{"compound": "Cr2RhTe6", "space_group": "P-31m, no. 162", "method": "r2SCAN+rVV10", "Cr 3d PDOS at E_F (states/eV/Cr atom)": 0.31, "Rh 4d PDOS at E_F (states/eV/Rh atom)": 0.54, "Te 5s PDOS at E_F (states/eV/Te atom)": 0.011, "Te 5p PDOS at E_F (states/eV/Te atom)": 0.50}